Computed values

tetragonal Pt4Ni6LiAu (I4/mmm, no. 139) by MACE-MPA-0 (machine-learned potential) => lowest optical phonon at the zone centre (negative if imaginary) 62.51 cm⁻¹
Th2CoB10 (Pbam) by r²SCAN => field gradient Vzz (Th) 7.42 ×10²¹ V/m², field gradient's asymmetry (Th) 0.17, quadrupole coupling size (Th) 558 MHz, highest NQR line (Th) 166 MHz, field gradient Vzz (Co) -4.06 ×10²¹ V/m², field gradient's asymmetry (Co) 0.72